| Crystal | Space group | Functional | Shortest N–neighbor distance in the first coordination shell [angstrom] | Maximum first-shell N–neighbour separation r_max [angstrom] |
|---|---|---|---|---|
| WMo3N4 | C2/m | r2SCAN | 2.149 | 2.224 |